DFT results

Calculations on Sc3HfTiN5 (R3m, no. 160) with r2SCAN meta-GGA yield a volume of 11 Å³ per atom.